DFT results

ZrSiO4 in I41/amd, P on Si's site next to P on Si's site; hybrid DFT (HSE06) (remark: some electrons of P_Si–P_Si(-4) may be the host's own; P_Si–P_Si(-4) may not be converged); M$_{tot}$ (q = -4) 0 μB
HfO$_2$ in No. 29, Al$_{\mathrm{Hf}}$–Ta$_{\mathrm{Hf}}$; hybrid DFT (HSE06) (remark: some electrons of Al_Hf–Ta_Hf(-3) may be the host's own); M$_{tot}$ (q = -3) 1 μB
ZnO, N$_{\mathrm{O}}$–V$_{\mathrm{Zn}}$; hybrid DFT (HSE06) (remark: N_O–v_Zn(+3) can rearrange into a lower defect; N_O–v_Zn can rearrange into a lower defect); M$_{tot}$ (q = +3) 0 μB
bixbyite In2O3 in Ia-3, Hf on In's site next to a vacancy of In; hybrid DFT (HSE06) (remark: Hf_In–v_In(+2) can rearrange into a lower defect; the host may rearrange around Hf_In–v_In(+2)); M$_{tot}$ (q = +2) 2 μB
diamond cubic Si in Fd-3m, Zn on Si's site next to interstitial C; hybrid DFT (HSE06) (remark: Zn_Si–C_i can rearrange into a lower defect); M$_{tot}$ (q = -1) 1 μB; M$_{tot}$ (q = -2) 0 μB
α-quartz SiO2 in P3221, As on Si's site next to Ge on Si's site; hybrid DFT (HSE06); M$_{tot}$ (q = +1) 0 μB
β-Ga$_2$O$_3$ in No. 12, C$_{\mathrm{O}}$–N$_{\mathrm{O}}$; hybrid DFT (HSE06); M$_{tot}$ (q = +3) 0 μB; M$_{tot}$ (q = +1) 0 μB; M$_{tot}$ (q = -1) 0 μB
Ge, S$_{\mathrm{Ge}}$–O$_{\mathrm{i}}$; hybrid DFT (HSE06); M$_{tot}$ (q = +2) 0 μB; M$_{tot}$ (q = +1) 1 μB; M$_{tot}$ (q = 0) 0 μB
InP, O$_{\mathrm{P}}$–H$_{\mathrm{i}}$; hybrid DFT (HSE06); M$_{tot}$ (q = +2) 0 μB
4H-SiC, B$_{\mathrm{C}}$–Mg$_{\mathrm{Si}}$; hybrid DFT (HSE06) (remark: B_C–Mg_Si can rearrange into a lower defect); M$_{tot}$ (q = -1) 0 μB; M$_{tot}$ (q = -2) 1 μB; M$_{tot}$ (q = -3) 0 μB
m-ZrO$_2$, La$_{\mathrm{Zr}}$–Sr$_{\mathrm{Zr}}$; hybrid DFT (HSE06); M$_{tot}$ (q = -3) 0 μB
sinoite (Si$_2$N$_2$O), B$_{\mathrm{Si}}$–B$_{\mathrm{Si}}$; hybrid DFT (HSE06); M$_{tot}$ (q = -1) 1 μB; M$_{tot}$ (q = -2) 0 μB
C in Fd-3m, Mg on C's site next to a vacancy of C; hybrid DFT (HSE06) (remark: Mg_C–v_C(-4) may not be converged); M$_{tot}$ (q = -4) 0 μB
2H-WSe2 in P63/mmc, O on Se's site next to a vacancy of Se; hybrid DFT (HSE06); M$_{tot}$ (q = 0) 0 μB; M$_{tot}$ (q = -1) 1 μB
ZnGaInO$_4$ in No. 10, Al$_{\mathrm{Zn}}$–V$_{\mathrm{In}}$, ordered arrangement of the alloy atoms; hybrid DFT (HSE06) (remark: Al_Zn–v_In can rearrange into a lower defect); M$_{tot}$ (q = -1) 1 μB; M$_{tot}$ (q = -2) 0 μB
ZnTe in F-43m, Cl on Te's site; hybrid DFT (HSE06); M$_{tot}$ (q = +1) 0 μB
wurtzite GaN in P63mc, Ge on Ga's site next to Ge on Ga's site; hybrid DFT (HSE06); M$_{tot}$ (q = +2) 0 μB
sapphire (Al$_2$O$_3$), Ge$_{\mathrm{Al}}$; hybrid DFT (HSE06) (remark: some electrons of Ge_Al(-3) may be the host's own); M$_{tot}$ (q = -3) 0 μB
zinc blende SiGe, B$_{\mathrm{Ge}}$–H$_{\mathrm{i}}$, ordered arrangement of the alloy atoms; hybrid DFT (HSE06); M$_{tot}$ (q = 0) 0 μB; M$_{tot}$ (q = -2) 0 μB
AlN, B$_{\mathrm{Al}}$–Li$_{\mathrm{Al}}$; hybrid DFT (HSE06) (remark: the host may rearrange around B_Al–Li_Al(+2); another spin is within 0.1 eV); M$_{tot}$ (q = +2) 2 μB
HfZrO4 in Pc, Ta on Hf's site next to a vacancy of Hf, an ordered alloy; hybrid DFT (HSE06) (remark: Ta_Hf–v_Hf(-5) may not be converged); M$_{tot}$ (q = -5) 0 μB
cubic Sc2O3 in Ia-3, Mg on Sc's site next to Si on Sc's site; hybrid DFT (HSE06); M$_{tot}$ (q = +2) 2 μB; M$_{tot}$ (q = +1) 1 μB; M$_{tot}$ (q = 0) 0 μB; M$_{tot}$ (q = -2) 0 μB
beta-Si$_3$N$_4$ in No. 176, Ge$_{\mathrm{Si}}$–O$_{\mathrm{i}}$; hybrid DFT (HSE06) (remark: the host may rearrange around Ge_Si–O_i(-2)); M$_{tot}$ (q = -2) 0 μB
fluorite CaF$_2$, O$_{\mathrm{F}}$–V$_{\mathrm{Ca}}$; hybrid DFT (HSE06) (remark: O_F–v_Ca can rearrange into a lower defect); M$_{tot}$ (q = +2) 1 μB; M$_{tot}$ (q = -2) 1 μB